First-principles data

Pd3NiZn2 in P4/mmm | HSE (remark: another spin order may be lower) | total magnetic moment 0.98 μB per formula unit
WTi2VO8 in Pmmm | GGA-PBEsol (remark: another spin order may be lower) | total magnetic moment 1.92 μB per formula unit
V10Ga3Sn3 in P-62m | GGA-PBE | total magnetic moment 0.02 μB per formula unit
La3Y8Cr4ThN20 in P422 | r²SCAN | total magnetic moment 1.00 μB per formula unit
Ag3NiNbO5 in P21 | r2SCAN+U (remark: the magnetic order is undecided) | total magnetic moment 0.5 μB per formula unit
TiFe2Al5 in I4/mmm | r²SCAN | total magnetic moment 4.46 μB per formula unit
scandium tantalate in C2/m | r²SCAN | total magnetic moment 0.00 μB per formula unit
ScTi3Sb4 in Fmmm | r2SCAN+rVV10 | total magnetic moment 0.00 μB per formula unit
AgCdInS3 in Cc | r²SCAN | total magnetic moment 0.00 μB per formula unit
NaAgBiCl6 in C2/c | r2SCAN+rVV10 | total magnetic moment 0.00 μB per formula unit
Bi2IrVTe6 in I4/mmm | r2SCAN+rVV10 | total magnetic moment 0.00 μB per formula unit
2H-copper scandium oxide | r2SCAN+U | total magnetic moment 0.00 μB per formula unit
TiVO4 in I41md | GAM | total magnetic moment 1.00 μB per formula unit
manganese disulfide in Pnma | GGA-PBEsol (remark: not the ground state) | total magnetic moment 2.52 μB per formula unit
CsMnIO6 in P21/m | r2SCAN+U (remark: the magnetic order is undecided) | total magnetic moment 2.99 μB per formula unit
NaBa4Lu3H6O6 in P21/c | HSEsol | total magnetic moment 0.00 μB per formula unit